First-principles data

- Mn3Ge (P63/mmc, hexagonal): DFT-r2SCAN (remark: doubtful) unit cell volume 113.2 Å³, number of formula units Z 2
- hcp Al (P63/mmc, hexagonal): MACE-MPA-0 (machine-learned potential) unit cell volume (2 atoms) 32.92 Å³, volume per atom 16.46 Å³
- MoRuN2 (P63/mmc, hexagonal): DFT-PBE unit cell volume 80.10 Å³, number of atoms in the cell 8
- Co2ZrSi2 (Fmmm, orthorhombic): PET-OMat-S (machine-learned potential) unit cell volume 271.2 Å³, number of formula units Z 4
- Fe2Co3 (I4/mmm, tetragonal): DFT-PBE unit cell volume 113.8 Å³, number of formula units Z 2
- Rb3CrO4 (I-42m, tetragonal): DFT-r2SCAN unit cell volume (16 atoms) 332.1 Å³, volume per atom 20.76 Å³
- cubic Rb2KFeF6: r2SCAN+U unit cell volume (Z = 4) 698.4 Å³
- Sc2Ge3Se6 (R3m, rhombohedral): rev-vdW-DF2 unit cell volume (hexagonal axes, 33 atoms) 782.5 Å³